{"formula": "In₂B₃AsBi₄", "sg": "R3m", "xc": "HSE12s", "unit cell volume (hexagonal axes, Z = 3) [Å³]": 732.3}
{"formula": "Ti₃Pt₄", "sg": "I4/mmm", "xc": "HSEsol", "unit cell volume [Å³]": 216.4, "number of atoms in the cell": 14}
{"formula": "MgTe", "sg": "R3m", "xc": "r²SCAN+rVV10", "unit cell volume (hexagonal axes) [Å³]": 600.8, "number of formula units Z": 9}
{"formula": "L10 MnPd", "sg": "P4/mmm", "xc": "DFT (r2SCAN)", "unit cell volume (2 atoms) [Å³]": 29.38}
{"formula": "Zr₅TiN₆", "sg": "P3̄m1", "xc": "DFT (PBEsol)", "unit cell volume (12 atoms) [Å³]": 136.6}
{"formula": "RbBaSb", "sg": "P6₃/mmc", "xc": "r²SCAN+rVV10", "unit cell volume [Å³]": 237.5, "number of atoms in the cell": 6}
{"formula": "HfNbCN", "sg": "R3m", "xc": "PET-MAD-S 1.6 (machine-learned potential)", "unit cell volume (hexagonal axes) [Å³]": 138.7, "number of atoms in the cell": 12, "volume per atom [Å³]": 11.56}
{"formula": "MnCuGa", "sg": "Cmcm", "xc": "DFT (r2SCAN)", "unit cell volume (24 atoms) [Å³]": 334.1}
{"formula": "LiCuAl", "sg": "P3̄m1", "xc": "DFT (r2SCAN)", "unit cell volume [Å³]": 81.06, "number of atoms in the cell": 6}
{"formula": "TiVMo₂N₂", "sg": "Imm2", "xc": "DFT (LDA)", "unit cell volume (Z = 2) [Å³]": 132.7}
{"formula": "In₂AlP₂Sb", "sg": "Imm2", "xc": "PET-MAD-S 1.6 (machine-learned potential)", "unit cell volume [Å³]": 320.7, "number of formula units Z": 2, "volume per atom [Å³]": 26.73}
{"formula": "LiAl₃", "sg": "I4/mmm", "xc": "MACE-MPA-0 (machine-learned potential)", "unit cell volume (Z = 2) [Å³]": 130.2}
{"formula": "WSiC₂", "sg": "P6₃mc", "xc": "DFT (PBE)", "unit cell volume [Å³]": 94.46, "number of atoms in the cell": 8}
{"formula": "heazlewoodite (Ni₃S₂)", "xc": "r²SCAN+D3", "unit cell volume (hexagonal axes, Z = 3) [Å³]": 193.9}
{"formula": "CsVSSe2", "sg": "P-1", "xc": "DFT (PBEsol)", "unit cell volume (10 atoms) [Å³]": 280.2}
{"formula": "Ga₂ScB₂N₅", "sg": "R3m", "xc": "PET-MAD-S 1.6 (machine-learned potential)", "unit cell volume (hexagonal axes, 30 atoms) [Å³]": 291.3}
{"formula": "Li2AgAsSe4", "sg": "I-42m", "xc": "hybrid DFT (HSE06)", "unit cell volume (Z = 2) [Å³]": 388.6, "volume per atom [Å³]": 24.29}
{"formula": "Pd3InSn2Sb6", "sg": "R-3", "xc": "DFT (PBEsol)", "unit cell volume (hexagonal axes) [Å³]": 865.8, "number of atoms in the cell": 36, "volume per atom [Å³]": 24.05}
{"formula": "BaHOAt", "sg": "C2/m", "xc": "BEEF-vdW", "unit cell volume [Å³]": 491.5, "number of formula units Z": 4}
{"formula": "SrCu₂Te₂", "sg": "Fmmm", "xc": "DFT (PBEsol)", "unit cell volume [Å³]": 467.6, "number of formula units Z": 4}
{"formula": "WTiC", "sg": "R3m", "xc": "DFT (PBEsol)", "unit cell volume (hexagonal axes, 9 atoms) [Å³]": 111.7, "volume per atom [Å³]": 12.41}
{"formula": "TiW₂Ni", "sg": "Pmma", "xc": "DFT (r2SCAN)", "unit cell volume (80 atoms) [Å³]": 1167}
{"formula": "Cs₃AuIBr", "sg": "Imm2", "xc": "PET-OMat-S (machine-learned potential)", "unit cell volume (Z = 2) [Å³]": 652.3}
{"formula": "AlB2N3", "sg": "I-4m2", "xc": "MS2", "unit cell volume (Z = 2) [Å³]": 86.94, "volume per atom [Å³]": 7.245}
{"formula": "TaVO₅", "sg": "P4/n", "xc": "DFT (PBEsol)", "unit cell volume (14 atoms) [Å³]": 184.2, "volume per atom [Å³]": 13.15}
{"formula": "ZnSn₂Bi", "sg": "R3m", "xc": "DFT (r2SCAN)", "unit cell volume (hexagonal axes, 12 atoms) [Å³]": 325.7}
{"formula": "ordered Ga₀.₂₅Al₀.₇₅As₀.₇₅Sb₀.₂₅", "sg": "Pmm2", "xc": "MS1", "remark": "doubtful: the cell isn't fully relaxed", "unit cell volume [Å³]": 198.3, "number of atoms in the cell": 8, "volume per atom [Å³]": 24.79}
{"formula": "TiP₂Se₆", "sg": "R3", "xc": "r²SCANh", "unit cell volume (hexagonal axes, Z = 3) [Å³]": 738.2}
{"formula": "Mg₂LaNi₉", "sg": "R3̄m", "xc": "DFT (PBEsol)", "unit cell volume (hexagonal axes) [Å³]": 474.1, "number of formula units Z": 3}
{"formula": "SnSi₃", "sg": "R3m", "xc": "DFT (r2SCAN)", "unit cell volume (hexagonal axes) [Å³]": 281.8, "number of formula units Z": 3, "volume per atom [Å³]": 23.48}
{"formula": "chalcopyrite BeGeAs₂", "xc": "r²SCAN+rVV10", "unit cell volume (Z = 4) [Å³]": 313.4}
{"formula": "Sc₃Ni₂Ag₃", "sg": "P6̄2m", "xc": "DFT (LDA)", "unit cell volume [Å³]": 128.7, "number of atoms in the cell": 8}